Computed values

Task: estimate the optB88-vdW result for B2 YAl.
Answer: unit cell volume (2 atoms) 46.91 Å³

Q: What does GGA-PBEsol give for PbGe₂C [R3m, rhombohedral]?
A: The unit cell volume (hexagonal axes, Z = 3) is 247.7 Å³.

Task: estimate the r²SCAN result for Sc₄Y [I4/mmm, tetragonal].
Answer: unit cell volume 265.9 Å³ and number of atoms in the cell 10

Task: estimate the N12 result for AuBO2 [Fmmm].
Answer: unit cell volume (Z = 8) 446.3 Å³